- In2GaBN4 [Pm]: GGA-PBE volume of the conventional unit cell 98.88 Å³, number of atoms in the cell 8
- CeOs4P12 [Im-3]: PBE+D3 unit-cell volume (34 atoms) 519.9 Å³
- GaAlB4 [Fddd]: SevenNet-l3i5 (machine-learned potential) conventional cell volume 867.6 Å³, number of atoms in the cell 96
- Ba3SiO [I4/mcm]: r²SCAN volume of the conventional unit cell (Z = 4) 617.0 Å³